Simulation summary

At the r2SCAN with HSE06 band edges level, an yttrium-site vacancy in SrY2O4 (Fd-3m) shows a number of unpaired spins in charge state +1 of 0.00, a number of unpaired spins in charge state 0 of 1, a number of unpaired spins in charge state -1 of 0.00, a number of unpaired spins in charge state -2 of 1 and a number of unpaired spins in charge state -3 of 0.00.
According to r2SCAN with HSE06 band edges, substitutional lithium on the zinc site in ZnBeGe2N4 (I-4) (remark: further charges may be stable) has a number of unpaired spins in charge state 0 of 1 and a number of unpaired spins in charge state -1 of 0.00.
At the r2SCAN with HSE06 band edges level, Mg on V's site in columbite-type MgV2O6 (Pbcn) shows a number of unpaired spins in charge state 0 of 1, a number of unpaired spins in charge state -1 of 0.00, a number of unpaired spins in charge state -2 of 1 and a number of unpaired spins in charge state -3 of 0.00.
At the r2SCAN with HSE06 band edges level, a selenium-site vacancy in FeSbSe (P2_1/c) shows a number of unpaired spins in charge state +1 of 1, a number of unpaired spins in charge state 0 of 2 and a number of unpaired spins in charge state -1 of 1.
At the r2SCAN+rVV10 with HSE06 band edges level, a sulfur self-interstitial in ordered Mg0.2Cd0.8S (I-4) shows a number of unpaired spins in charge state +2 of 0.00, a number of unpaired spins in charge state +1 of 1 and a number of unpaired spins in charge state 0 of 0.00.
According to r2SCAN+rVV10 with HSE06 band edges, substitutional antimony on the tellurium site in In2TeSe4 (I4/m) has a number of unpaired spins in charge state +1 of 0.00, a number of unpaired spins in charge state 0 of 1 and a number of unpaired spins in charge state -1 of 0.00.
According to r2SCAN with HSE06 band edges, substitutional bromine on the nitrogen site in β-Si3N4 (2c site (1/3, 2/3, 0.25)) (remark: further charges may be stable) has a number of unpaired spins in charge state +2 of 0.00, a number of unpaired spins in charge state +1 of 1 and a number of unpaired spins in charge state 0 of 0.00.
At the r2SCAN+rVV10 with HSE06 band edges level, F on Se's site in W3Te2Se4 (P-6m2) (site 2g at 0 0 0.41) shows a number of unpaired spins in charge state +1 of 0.00 and a number of unpaired spins in charge state 0 of 1.
At the r2SCAN with HSE06 band edges level, a nitrogen-site vacancy in Ba2CaC6O6N6 (R-3) (remark: further charges may be stable) shows a number of unpaired spins in charge state +1 of 0.00, a number of unpaired spins in charge state 0 of 1 and a number of unpaired spins in charge state -1 of 0.00.
At the r2SCAN with HSE06 band edges level, substitutional chromium on the zinc site in ordered Cd0.2Zn0.8O (I-4m2) (crystallographic site 4e, x/a = 0, y/b = 0, z/c = 0.39) (remark: further charges may be stable) shows a number of unpaired spins in charge state +3 of 1 and a number of unpaired spins in charge state +2 of 2.
According to r2SCAN with HSE06 band edges, an yttrium-site vacancy in YAl7N8 (Cm) has a number of unpaired spins in charge state +3 of 0.00, a number of unpaired spins in charge state 0 of 3, a number of unpaired spins in charge state -1 of 2, a number of unpaired spins in charge state -2 of 1 and a number of unpaired spins in charge state -3 of 0.00.
According to r2SCAN with HSE06 band edges, a nitrogen-site vacancy in beta-Ca3Al2N4 (8f (0.16, 0.07, 0.58)) (remark: further charges may be stable) has a number of unpaired spins in charge state +3 of 0.00, a number of unpaired spins in charge state +2 of 1 and a number of unpaired spins in charge state +1 of 0.00.
According to r2SCAN+rVV10 with HSE06 band edges, substitutional carbon on the arsenic site in SrCaMgSbAs (Cmc2_1) has a number of unpaired spins in charge state 0 of 1 and a number of unpaired spins in charge state -1 of 0.00.
At the r2SCAN with HSE06 band edges level, an oxygen-site vacancy in TeSO4 (Ima2) (multiplicity 8, Wyckoff letter c, fractional position 0.07, 0.64, 0.5) (remark: By its imaginary polar vibration the perfect crystal would distort at 0 K, and these numbers are for the undistorted form) shows a number of unpaired spins in charge state +2 of 0.00, a number of unpaired spins in charge state +1 of 1, a number of unpaired spins in charge state 0 of 0.00, a number of unpaired spins in charge state -1 of 1 and a number of unpaired spins in charge state -2 of 0.00.
At the r2SCAN with HSE06 band edges level, Al on Mg's site in rutile MgF2 (P42/mnm) (remark: further charges may be stable) shows a number of unpaired spins in charge state +1 of 0.00 and a number of unpaired spins in charge state 0 of 1.
According to r2SCAN with HSE06 band edges, substitutional carbon on the oxygen site in Bi2O2(SeO4) (Ccce) (crystallographic site 16i, (x, y, z) = (0.16, 0.18, 0.41)) (remark: further charges may be stable) has a number of unpaired spins in charge state +2 of 0.00, a number of unpaired spins in charge state +1 of 1 and a number of unpaired spins in charge state 0 of 0.00.
At the r2SCAN with HSE06 band edges level, N on O's site in Lu2Sn2O7 (Fd-3m) (site 48f at 0.41 0.12 0.12) shows a number of unpaired spins in charge state +2 of 1, a number of unpaired spins in charge state +1 of 2, a number of unpaired spins in charge state 0 of 1 and a number of unpaired spins in charge state -1 of 0.00.
At the r2SCAN with HSE06 band edges level, substitutional sulfur on the fluorine site in Na4AgF5 (Immm) (crystallographic site 2d, (x, y, z) = (0.5, 0, 0.5)) (remark: further charges may be stable) shows a number of unpaired spins in charge state 0 of 1 and a number of unpaired spins in charge state -1 of 0.00.
At the r2SCAN+rVV10 with HSE06 band edges level, Se vacancy in Ba2SiSe4 (P21/m) (site 4f at 0.01 0.51 0.28) (remark: further charges may be stable) shows a number of unpaired spins in charge state +2 of 0.00, a number of unpaired spins in charge state +1 of 1 and a number of unpaired spins in charge state 0 of 0.00.
According to r2SCAN with HSE06 band edges, an aluminum-site vacancy in yttrium aluminium monoclinic (Y4Al2O9) (crystallographic site 4e, x/a = 0.09, y/b = 0.68, z/c = 0.38) has a number of unpaired spins in charge state +3 of 0.00, a number of unpaired spins in charge state +2 of 1, a number of unpaired spins in charge state +1 of 0.00, a number of unpaired spins in charge state 0 of 1, a number of unpaired spins in charge state -1 of 0.00 and a number of unpaired spins in charge state -2 of 1.
At the r2SCAN with HSE06 band edges level, Ru on Nb's site in ferroelectric LiNbO3 (R3c) shows a number of unpaired spins in charge state -3 of 0.00.
At the r2SCAN with HSE06 band edges level, Ga vacancy in Ga3AlN4 (P-43m) (remark: further charges may be stable) shows a number of unpaired spins in charge state +3 of 0.00, a number of unpaired spins in charge state 0 of 3, a number of unpaired spins in charge state -1 of 2, a number of unpaired spins in charge state -2 of 1 and a number of unpaired spins in charge state -3 of 0.00.
At the r2SCAN with HSE06 band edges level, a strontium self-interstitial in Sr2Hf3O8 (C2/m) (remark: further charges may be stable) shows a number of unpaired spins in charge state +2 of 0.00 and a number of unpaired spins in charge state +1 of 1.
At the r2SCAN with HSE06 band edges level, substitutional aluminum on the germanium site in Y3CuGeS7 (P6_3) (remark: further charges may be stable) shows a number of unpaired spins in charge state 0 of 1 and a number of unpaired spins in charge state -1 of 0.00.
According to r2SCAN with HSE06 band edges, substitutional bismuth on the gallium site in beta-Ga2O3 (crystallographic site 4i, (x, y, z) = (0.34, 0, 0.19)) (remark: further charges may be stable) has a number of unpaired spins in charge state +2 of 0.00, a number of unpaired spins in charge state +1 of 1 and a number of unpaired spins in charge state 0 of 0.00.
According to r2SCAN+rVV10 with HSE06 band edges, substitutional bromine on the selenium site in 2H-MoSe2 (remark: The perfect crystal gains by a distortion that a defect or a carrier set off in another calculation, so it is probably unstable at 0 K, and these numbers are for the undistorted form) has a number of unpaired spins in charge state +1 of 0.00, a number of unpaired spins in charge state 0 of 1 and a number of unpaired spins in charge state -1 of 2.
At the r2SCAN with HSE06 band edges level, F on O's site in BaCu2O2 (I41/amd) shows a number of unpaired spins in charge state +1 of 0.00, a number of unpaired spins in charge state 0 of 1 and a number of unpaired spins in charge state -1 of 0.00.
According to r2SCAN with HSE06 band edges, substitutional magnesium on the scandium site in Sc4In2O9 (P-3c1) (4d site at (1/3, 2/3, 0.31)) (remark: further charges may be stable) has a number of unpaired spins in charge state 0 of 1 and a number of unpaired spins in charge state -1 of 0.00.
At the r2SCAN with HSE06 band edges level, Mg on Y's site in Y3TaO7 (C2221) (site 8c at 0.23 0.27 0.26) (remark: further charges may be stable) shows a number of unpaired spins in charge state +3 of 0.00, a number of unpaired spins in charge state +2 of 1, a number of unpaired spins in charge state +1 of 0.00 and a number of unpaired spins in charge state -1 of 0.00.
According to r2SCAN+rVV10 with HSE06 band edges, a bismuth self-interstitial in BiIn3S4 (Cc) (remark: further charges may be stable) has a number of unpaired spins in charge state +3 of 0.00, a number of unpaired spins in charge state +2 of 1 and a number of unpaired spins in charge state +1 of 0.00.
According to r2SCAN with HSE06 band edges, substitutional silicon on the boron site in γ-LiBO2 has a number of unpaired spins in charge state +1 of 0.00, a number of unpaired spins in charge state 0 of 1, a number of unpaired spins in charge state -1 of 0.00 and a number of unpaired spins in charge state -2 of 1.
According to r2SCAN with HSE06 band edges, Ga vacancy in β-Ga2Se3 (Cc) (site 4a at 0 0.09 0) has a number of unpaired spins in charge state +1 of 0.00, a number of unpaired spins in charge state -1 of 0.00, a number of unpaired spins in charge state -2 of 1 and a number of unpaired spins in charge state -3 of 0.00.